First-principles data

[r2SCAN+rVV10 with HSE06 band edges] P63/mmc Ti2AlN(0001) on Pnma GdAlO3(110) (remark: this method failed a lab check: a barrier's change between two metals on one substrate; 4f levels left out): electron barrier = 2.54 eV, hole barrier = 4.30 eV
[PET-OMat-S (machine-learned potential)] Ir2Ni3 intermetallic (I4/mmm, no. 139): bulk modulus = 240 GPa
[r2SCAN+rVV10] Pm-3m LaCd(100) on P21/c TaON(111): shortest distance across = 2.34 Å, interface dipole = -1.59 eV
[r2SCAN+rVV10] K2P (potassium phosphide) (R-3m, no. 166): energy above hull = 30 meV/atom, cohesive energy = 2.21 eV/atom, density = 1.99 g/cm³
[an estimate of Ce³⁺'s light (r2SCAN+U ΔSCF and a learned potential's force constants, scaled to measurement)] tetragonal strontium hafnium oxide: estimated energy of Ce³⁺'s 5d-4f emission = 3.63 eV
[PET-OMat-S+D3(BJ) (machine-learned potential)] MgScNO (P4/mmm, no. 123): volume = 10.5 Å³ per atom
[DFT (r2SCAN)] Sc13Hf3 intermetallic (Amm2, no. 38): states at the Fermi level per eV per atom of its element (Sc 3d) = 0.68, states at the Fermi level per eV per atom of its element (Hf 5d) = 0.74
[DFT (r2SCAN)] La3NiWO6S3 (P63/m): quadrupole coupling size (Ni) = 3.56 MHz, highest NQR line (Ni) = 1.78 MHz, field gradient Vzz (W) = -48.4 ×10²¹ V/m², field gradient's asymmetry (W) = 0.00, field gradient Vzz (O) = 3.70 ×10²¹ V/m², field gradient's asymmetry (O) = 0.94
[r2SCAN, against HSE06's band edges] α-zinc molybdenum oxide, Li-for-Zn substitution: defect's donor level, below the conduction-band bottom = 4.05 eV, defect's deepest level, from the nearer band edge = 1.04 eV, defect's acceptor level, above the valence-band top = 1.04 eV
[DFT-PBEsol] CoNi2Sn intermetallic (P4/mmm, no. 123): volume = 12.4 Å³ per atom
[r2SCAN+rVV10] RbEuPS4 (P21/m, no. 11): volume = 25.8 Å³ per atom
[DFT (r2SCAN)] ZrVFe4 intermetallic (F-43m, no. 216): colour CIELAB (L*) = 83, colour CIELAB (a*) = -3, colour CIELAB (b*) = 8, colour CIELAB (C*) = 9